Calculations on C12H14Cl4N4O2Pt [No. 2] with r2SCAN+rVV10 yield a cohesive energy with spin-orbit coupling of 4.67 eV/atom.

With DFT-r2SCAN, we obtain for NiPt5P [No. 123] a cohesive energy with spin-orbit coupling of 5.03 eV/atom.

Calculations on RbLiHfF6 [No. 163] with DFT-r2SCAN yield a cohesive energy with spin-orbit coupling of 5.19 eV/atom.

With r2SCAN+rVV10, we obtain for K3Os(SO2)(CN)4·H2O [No. 2] a cohesive energy with spin-orbit coupling of 5.02 eV/atom.